Simulation summary

When Mg2AuIn in F-43m is calculated with r2SCAN, the magnetic moment is 0.00 μB/formula unit.
When Bi₃Te₂Se in P-3m1 is calculated with rev-vdW-DF2, the total magnetic moment per formula unit is 0.00 μB.
When YAgTe2 in P3m1 is calculated with optB86b-vdW, the total magnetic moment per formula unit is 0.00 μB.
We ran r2SCAN on Al₂Mg₂Sr₃Li₂N₆ in Cm and found that its total magnetic moment is 0.00 μB per formula unit.
When PtMn₃C in Pm-3m is calculated with r2SCAN, the magnetic moment is 0.00 μB/formula unit.
When CuCrSeTe in P3m1 is calculated with r2SCAN, the net moment m per formula unit is 3.01 μB.
When Cr₂HgO₇ in C2 is calculated with r2SCAN+rVV10, the net magnetic moment is 0.00 μB/formula unit.
We ran r2SCAN on EuPdAl4Si2 in P4/mmm and found that its magnetic moment is 7.0 μB per formula unit.
When Sn₃CuNd in I4mm is calculated with WC (remark: not the ground state), the total spin moment per formula unit is 3.74 μB.
We ran PBE on Ce₂GeSi₃ in P-6m2 and found that its magnetic moment per formula unit is 0.00 μB.
When Cr₂CoSe₄ in C2/m is calculated with SOGGA (remark: other calculations of this phase find no net moment), the net magnetic moment is 6.89 μB per formula unit.
We ran r2SCAN+U on Ba3U2NpO9 in C2/m and found that its magnetic moment is 0.00 μB per formula unit.